Calculated properties

When orthorhombic BaInN₅Nb₂ (#19) is calculated with r²SCAN, the conventional cell volume (36 atoms) is 640.8 Å³. When tetragonal GeO₈Sn₃ (#121) is calculated with rigid-ion Morse (force field), the volume of the unit cell is 269.6 Å³ and the number of formula units Z is 2. When monoclinic Pd₂RuSi₄Zr (#6) is calculated with r²SCAN, the cell volume V (Z = 1) is 125.3 Å³ and the volume per atom is 15.66 Å³. We ran GGA-PBE on CaMg2As2 (P-3m1) and found that its unit cell volume is 118.6 Å³ and its number of formula units Z is 1. We ran LDA on ZrHfO4 (P-4m2) and found that its unit cell volume is 64.14 Å³ and its number of atoms in the cell is 6. We ran PET-MAD-S 1.6+D3(BJ) (machine-learned potential) on Cs2SnI6 (Fm-3m) and found that its unit-cell volume is 1549 Å³ and its number of formula units Z is 4. We ran HSE12s on monoclinic Ga₃Ti₂Zn (#10) and found that its unit cell volume (Z = 1) is 91.87 Å³. We ran r²SCAN on rhombohedral AgAl₄Cu₂ (#166) and found that its unit cell volume (hexagonal axes) is 347.9 Å³ and its number of atoms in the cell is 21. We ran vdW-DF-cx on cubic CaF₆Ti (#225) and found that its conventional cell volume (32 atoms) is 568.4 Å³ and its volume per atom is 17.76 Å³. We ran MACE-MPA-0 (machine-learned potential) on hexagonal Cu₂LaNi₃ (#191) and found that its conventional cell volume (6 atoms) is 89.62 Å³ and its volume per atom is 14.94 Å³. We ran GGA-PBE on cubic SeSn₄Te₃ (#221) and found that its unit cell volume is 252.7 Å³ and its number of formula units Z is 1. We ran optB86b-vdW on cubic RhSbTh (#216) and found that its conventional cell volume is 298.8 Å³ and its number of formula units Z is 4. We ran r²SCAN on tetragonal Li₃O₄Ru (#91) and found that its cell volume V (Z = 4) is 283.5 Å³. When orthoferrite FeO₃Tb is calculated with r2SCAN+U, the unit-cell volume (Z = 4) is 227.0 Å³. When tetragonal Pb₂STe (#123) is calculated with rSCAN, the unit cell volume is 123.7 Å³ and the number of formula units Z is 1. We ran r²SCAN on orthorhombic LaNbO₄ (#65) and found that its volume of the conventional unit cell (12 atoms) is 177.0 Å³.